Computed values

Task: estimate the r2SCAN+SOC result for ordered Cs2.5K0.5Bi [P-6m2].
Answer: Eg (r2SCAN+SOC) 0.00 eV

Task: estimate the r2SCAN+SOC result for InBa2O3I [P4/nmm].
Answer: Eg (r2SCAN+SOC) 2.07 eV

Task: estimate the r2SCAN+SOC result for CoLiC4O4 [P-43m].
Answer: Eg (r2SCAN+SOC) 4.41 eV

Q: What does r2SCAN+SOC give for Rb2HgCdCl6 [I4/m]?
A: The Eg (r2SCAN+SOC) is 1.63 eV.

Task: estimate the r2SCAN+SOC result for ScCuLa2Te5 [Cmc2_1].
Answer: Eg (r2SCAN+SOC) 0.22 eV

Q: What does r2SCAN+SOC give for C14H14O2S2 [C2/c]?
A: The Eg (r2SCAN+SOC) is 3.20 eV.

Task: estimate the r2SCAN+SOC result for NH4InCl4 [I4_1/a].
Answer: Eg (r2SCAN+SOC) 4.21 eV

Q: What does r2SCAN+SOC give for K2BaCdP2 [Pmc21]?
A: The Eg (r2SCAN+SOC) is 0.77 eV.